Q: What does r2SCAN give for delafossite CuAlO2 in R-3m?
A: The unit cell volume (hexagonal axes) is 118.8 Å³, the number of atoms in the cell is 12 and the volume per atom is 9.901 Å³.